DFT results

TiNiSb in F-43m by r2SCANh → spin moment at the Ti site 0.66 μB
B2 TiNi in Pm-3m by vdW-DF-cx → spin moment at the Ti site 0.00 μB, spin moment at the Ni site 0.00 μB